First-principles data

* Li₆Ni₂CuN₃ (P3̄1m): r²SCAN (remark: the magnetic order is undecided) magnetic moment 0.44 μB per formula unit
* Al₄Si₃P₈ (P3m1): r²SCAN magnetic moment 0.00 μB per formula unit